DFT results

1. HfTi$_{3}$O$_{8}$ (P2$_{1}$): r2SCAN meta-GGA total spin moment 0.00 μB per formula unit
2. HgFe$_{12}$O$_{13}$Cl$_{12}$ (Pm): r²SCAN+U net magnetic moment 0.00 μB/formula unit
3. LaNiGe$_{3}$ (I4mm): r2SCAN meta-GGA net moment per formula unit 0.00 μB
4. ThCu$_{2}$P$_{2}$ (P4/nmm): r2SCAN meta-GGA total spin moment 0.00 μB/formula unit
5. Hf$_{2}$Si$_{2}$SbTe (P4/nmm): r²SCAN+rVV10 net magnetic moment 0.00 μB/formula unit
6. Ti$_{4}$FeIr$_{5}$ (P4/mmm): r2SCAN meta-GGA total magnetic moment per formula unit 3.57 μB
7. EuCu$_{3}$O$_{4}$ (Pm-3n): r2SCAN meta-GGA total magnetic moment 0.00 μB per formula unit
8. Eu$_{2}$O$_{2}$S (P-3m1): HSE06 hybrid DFT magnetic moment per formula unit 12.0 μB